[PET-MAD-S 1.6 (machine-learned potential)] ZnCdAs8 (P-1): volume of the conventional unit cell = 231.7 Å³, number of atoms in the cell = 10
[DFT-PBEsol] NbO-type molybdenum mononitride: volume of the unit cell = 67.62 Å³, number of formula units Z = 3
[rev-vdW-DF2] Al2B5N4As3 (R3m): unit cell volume (hexagonal axes) = 455.2 Å³, number of formula units Z = 3
[BEEF-vdW] ordered Hg0.5Zn0.5Se (Cm): volume of the unit cell (8 atoms) = 222.4 Å³
[MACE-MPA-0 (machine-learned potential)] TaSbO5 (Pm) (remark: doubtful): cell volume V (7 atoms) = 99.66 Å³, volume per atom = 14.24 Å³
[vdW-DF-cx] Sb(SeO3)F3 (P-3): cell volume V = 237.1 Å³, number of atoms in the cell = 16
[r²SCAN+D4] C6H6B2F2O4 (P-1): unit-cell volume = 181.1 Å³, number of atoms in the cell = 20, volume per atom = 9.057 Å³
[r²SCAN0] lutetium monosilicide (LuSi) (Cmcm): cell volume = 159.7 Å³, number of atoms in the cell = 8
[BEEF-vdW] HfTiTa4 (F-43m): conventional cell volume = 472.1 Å³, number of formula units Z = 4, volume per atom = 19.67 Å³
[DFT-r2SCAN] PdO2 (Pnma): volume of the unit cell (Z = 4) = 131.8 Å³
[DFT-PBEsol] BeCuP (R-3m): unit cell volume (hexagonal axes, Z = 6) = 221.4 Å³, volume per atom = 12.30 Å³
[DFT-HSE06] AgAuI2 (P42/m): unit-cell volume (Z = 2) = 336.8 Å³
[r²SCAN+rVV10] C3H8N4O2S (P21/c): conventional cell volume (72 atoms) = 702.0 Å³
[DFT-r2SCAN] HoCuPb (P63mc): cell volume V (6 atoms) = 131.7 Å³
[rev-vdW-DF2] Nb2Si6C5Ge3 (P3m1): unit cell volume (16 atoms) = 227.4 Å³
[PET-OMAD-S (machine-learned potential)] MgZrN2 (R-3m): volume of the conventional unit cell (hexagonal axes) = 135.7 Å³, number of formula units Z = 3
[r²SCAN+rVV10] AgSe2Cl6 (P-1): volume of the conventional unit cell (Z = 1) = 243.9 Å³
[DFT-r2SCAN] TiCoPtAl (F222): cell volume V = 217.0 Å³, number of formula units Z = 4
[SevenNet-l3i5 (machine-learned potential)] TiSiN2O (Cc): unit cell volume (20 atoms) = 288.4 Å³, volume per atom = 14.42 Å³
[rev-vdW-DF2] germanium(II) selenide (GeSe) (P63mc): unit-cell volume = 114.2 Å³, number of formula units Z = 2
[DFT-HSE06] Ti6AlSi (P-6m2): cell volume V (8 atoms) = 126.9 Å³, volume per atom = 15.86 Å³
[DFT-PBEsol] Na2Li2ZrO4 (C2/m): volume of the unit cell = 216.8 Å³, number of atoms in the cell = 18
[DFT-r2SCAN] CaPr2 (I4/mmm): volume of the unit cell = 230.2 Å³, number of formula units Z = 2, volume per atom = 38.37 Å³
[DFT-PBEsol] trirutile cobalt(II) antimonate: unit cell volume = 203.6 Å³, number of formula units Z = 2, volume per atom = 11.31 Å³
[AM05] CdSe (P3121): unit cell volume (6 atoms) = 151.6 Å³, volume per atom = 25.26 Å³
[DFT-r2SCAN] Ta6AlSb (Pm-3): unit cell volume (8 atoms) = 143.2 Å³
[DFT-PBE] Ti2CN (P4/mmm): conventional cell volume (Z = 1) = 39.35 Å³
[r²SCAN+rVV10] Cd2PtI8 (C2/m): unit cell volume (22 atoms) = 844.4 Å³, volume per atom = 38.38 Å³
[DFT-r2SCAN] Sr2RuRhO6 (R-3): unit cell volume (hexagonal axes, Z = 3) = 366.0 Å³
[DFT-PBEsol] MgZrCuAg (F-43m): unit-cell volume (Z = 4) = 274.7 Å³
[DFT-r2SCAN] CrSn6Ge6Te13 (R3): conventional cell volume (hexagonal axes, 78 atoms) = 2318 Å³
[DFT-PBEsol] In4Al3NAs6 (R3m): unit cell volume (hexagonal axes, 42 atoms) = 1006 Å³